Simulation summary

DFT-r2SCAN predicts that K2V8O21 (C2/m) has a field gradient Vzz (K) of 2.29 ×10²¹ V/m², a field gradient's asymmetry (K) of 0.48, a quadrupole coupling size (K) of 3.34 MHz and a highest NQR line (K) of 1.74 MHz.